- Ti₄PbC₂Se [P6̄m2, #187]: PBEsol unit cell volume (Z = 1) 113.0 Å³, volume per atom 14.12 Å³
- Zr₅C₃Sb₂ [R3̄m, #166]: r2SCAN unit cell volume (hexagonal axes, 30 atoms) 510.3 Å³, volume per atom 17.01 Å³
- CoRh2Ni [I-4m2]: SevenNet-l3i5 (machine-learned potential) unit cell volume 101.6 Å³, number of atoms in the cell 8, volume per atom 12.70 Å³
- BaSbF₆ [C2/m, #12]: r2SCAN unit cell volume (16 atoms) 393.8 Å³
- ZrTaNbSb [I4/mmm]: SevenNet-l3i5 (machine-learned potential) unit cell volume (Z = 4) 323.6 Å³
- ordered CaS₀.₅Se₀.₅ [R3m, #160]: r2SCAN unit cell volume (hexagonal axes, 12 atoms) 299.7 Å³
- CdO [Fm-3m]: HSE06 unit cell volume (Z = 4) 105.3 Å³
- Au7In2Ga2 [C2/m]: PET-OMAD-S (machine-learned potential) unit cell volume (22 atoms) 424.3 Å³
- Na3Cr2Ti3O10 [P2/m]: r²SCAN+U unit cell volume 198.0 Å³, number of atoms in the cell 18
- RbCu₃S₂ [P3̄m1, #164]: PBE unit cell volume 158.2 Å³, number of atoms in the cell 6
- Ca₂₄Co₅GaO₃₆ [P3̄, #147]: r²SCAN+U unit cell volume (Z = 1) 800.6 Å³
- Ca₂BeP₂ [Ibam, #72]: r²SCAN+rVV10 unit cell volume (Z = 4) 399.0 Å³, volume per atom 19.95 Å³
- LaPtAs [P6̄m2, #187]: N12 unit cell volume 64.79 Å³, number of formula units Z 1
- BaAuSn₃ [I4mm, #107]: r2SCAN unit cell volume 286.0 Å³, number of formula units Z 2
- CuPt-ordered InAlP2 [R3m]: PBE unit cell volume (hexagonal axes, 12 atoms) 282.2 Å³, volume per atom 23.51 Å³
- YLuO₃ [P2₁/m, #11]: MACE-MPA-0+D3(BJ) (machine-learned potential) unit cell volume 130.1 Å³, number of formula units Z 2